Simulation summary

We ran r2SCAN on Tl2UTe2O8 (space group P-1) and found that its 11 component of the elastic stiffness tensor in Voigt notation is 39.1 GPa, its 12 component of the elastic stiffness tensor in Voigt notation is 15.0 GPa, its 13 component of the elastic stiffness tensor in Voigt notation is 11.6 GPa, its 22 component of the elastic stiffness tensor in Voigt notation is 52.7 GPa, its 23 component of the elastic stiffness tensor in Voigt notation is 13.1 GPa and its 33 component of the elastic stiffness tensor in Voigt notation is 53.5 GPa.
We ran r2SCAN+rVV10 on Ag$_{2}$Te$_{2}$Se (space group C2/m) and found that its 11 component of the elastic stiffness tensor in Voigt notation is 64.3 GPa, its 12 component of the elastic stiffness tensor in Voigt notation is 54.3 GPa, its 13 component of the elastic stiffness tensor in Voigt notation is 58.0 GPa, its 22 component of the elastic stiffness tensor in Voigt notation is 60.9 GPa, its 23 component of the elastic stiffness tensor in Voigt notation is 55.7 GPa and its 33 component of the elastic stiffness tensor in Voigt notation is 103 GPa.
We ran r2SCAN on Ba$_{4}$Pt$_{3}$Au (space group Pmm2) and found that its 44 component of the elastic stiffness tensor in Voigt notation is 18.4 GPa, its 55 component of the elastic stiffness tensor in Voigt notation is 15.3 GPa and its 66 component of the elastic stiffness tensor in Voigt notation is 23.8 GPa.
We ran r2SCAN on Cu$_{3}$SiSe$_{4}$ (space group I-42m) and found that its 11 component of the elastic stiffness tensor in Voigt notation is 94.8 GPa, its 12 component of the elastic stiffness tensor in Voigt notation is 63.8 GPa, its 13 component of the elastic stiffness tensor in Voigt notation is 64.3 GPa, its 33 component of the elastic stiffness tensor in Voigt notation is 99.8 GPa, its 44 component of the elastic stiffness tensor in Voigt notation is 37.9 GPa and its 66 component of the elastic stiffness tensor in Voigt notation is 36.9 GPa.
When Mn2CrO5 (space group P2/c) is calculated with r2SCAN+U, the 11 component of the elastic stiffness tensor in Voigt notation is 302 GPa, the 12 component of the elastic stiffness tensor in Voigt notation is 127 GPa, the 13 component of the elastic stiffness tensor in Voigt notation is 116 GPa, the 22 component of the elastic stiffness tensor in Voigt notation is 390 GPa, the 23 component of the elastic stiffness tensor in Voigt notation is 138 GPa and the 33 component of the elastic stiffness tensor in Voigt notation is 335 GPa.
When PrMn$_{2}$Ge$_{2}$ (space group I4/mmm) is calculated with r2SCAN, the 11 component of the elastic stiffness tensor in Voigt notation is 160 GPa, the 12 component of the elastic stiffness tensor in Voigt notation is 40.1 GPa, the 13 component of the elastic stiffness tensor in Voigt notation is 48.6 GPa, the 33 component of the elastic stiffness tensor in Voigt notation is 140 GPa, the 44 component of the elastic stiffness tensor in Voigt notation is 59.2 GPa and the 66 component of the elastic stiffness tensor in Voigt notation is 54.7 GPa.
We ran r2SCAN on Co$_{6}$Al$_{5}$Si (space group Cmmm) and found that its 44 component of the elastic stiffness tensor in Voigt notation is 153 GPa, its 55 component of the elastic stiffness tensor in Voigt notation is 152 GPa and its 66 component of the elastic stiffness tensor in Voigt notation is 81.7 GPa.
When ordered Sr$_{0.5}$Ca$_{0.5}$AlSiN$_{3}$ (space group P1) is calculated with r2SCAN, the 24 component of the elastic stiffness tensor in Voigt notation is -30.7 GPa, the 25 component of the elastic stiffness tensor in Voigt notation is 1.1 GPa, the 26 component of the elastic stiffness tensor in Voigt notation is -4.8 GPa, the 34 component of the elastic stiffness tensor in Voigt notation is 11.3 GPa, the 35 component of the elastic stiffness tensor in Voigt notation is -3.4 GPa and the 36 component of the elastic stiffness tensor in Voigt notation is 2.9 GPa.
We ran r2SCAN+U on PbFeGe3O7(OH)2·H2O (space group P21/m) and found that its 11 component of the elastic stiffness tensor in Voigt notation is 185 GPa, its 12 component of the elastic stiffness tensor in Voigt notation is 63.9 GPa, its 13 component of the elastic stiffness tensor in Voigt notation is 65.1 GPa, its 22 component of the elastic stiffness tensor in Voigt notation is 193 GPa, its 23 component of the elastic stiffness tensor in Voigt notation is 77.6 GPa and its 33 component of the elastic stiffness tensor in Voigt notation is 141 GPa.
We ran r2SCAN+rVV10 on BaLaCuSeS2 (space group Cmcm) (remark: elastically unstable) and found that its 44 component of the elastic stiffness tensor in Voigt notation is -12.5 GPa, its 55 component of the elastic stiffness tensor in Voigt notation is 30.0 GPa and its 66 component of the elastic stiffness tensor in Voigt notation is 39.0 GPa.
When MgNi$_{3}$Si$_{6}$ (space group R-3m) is calculated with r2SCAN, the 11 component of the elastic stiffness tensor in Voigt notation is 257 GPa, the 12 component of the elastic stiffness tensor in Voigt notation is 105 GPa, the 13 component of the elastic stiffness tensor in Voigt notation is 65.3 GPa, the 33 component of the elastic stiffness tensor in Voigt notation is 212 GPa, the 44 component of the elastic stiffness tensor in Voigt notation is 61.2 GPa and the 14 component of the elastic stiffness tensor in Voigt notation is -14.6 GPa.
When LaY$_{2}$RhAl$_{3}$Si$_{2}$ (space group Amm2) is calculated with r2SCAN, the 11 component of the elastic stiffness tensor in Voigt notation is 188 GPa, the 12 component of the elastic stiffness tensor in Voigt notation is 62.4 GPa, the 13 component of the elastic stiffness tensor in Voigt notation is 69.6 GPa, the 22 component of the elastic stiffness tensor in Voigt notation is 168 GPa, the 23 component of the elastic stiffness tensor in Voigt notation is 45.4 GPa and the 33 component of the elastic stiffness tensor in Voigt notation is 154 GPa.
We ran r2SCAN+U on CaMg$_{4}$V$_{3}$O$_{12}$ (space group Cc) and found that its 46 component of the elastic stiffness tensor in Voigt notation is -1.8 GPa.
When SrAgZn$_{2}$Sn (space group Imm2) is calculated with r2SCAN, the 66 component of the elastic stiffness tensor in Voigt notation is 14.7 GPa.
When IrPt$_{8}$ (space group I4/mmm) is calculated with r2SCAN, the 11 component of the elastic stiffness tensor in Voigt notation is 377 GPa, the 12 component of the elastic stiffness tensor in Voigt notation is 209 GPa, the 13 component of the elastic stiffness tensor in Voigt notation is 230 GPa, the 33 component of the elastic stiffness tensor in Voigt notation is 340 GPa, the 44 component of the elastic stiffness tensor in Voigt notation is 82.7 GPa and the 66 component of the elastic stiffness tensor in Voigt notation is 59.1 GPa.
We ran r2SCAN on Y$_{3}$PdO (space group Cmcm) and found that its 44 component of the elastic stiffness tensor in Voigt notation is 18.2 GPa, its 55 component of the elastic stiffness tensor in Voigt notation is 57.0 GPa and its 66 component of the elastic stiffness tensor in Voigt notation is 43.8 GPa.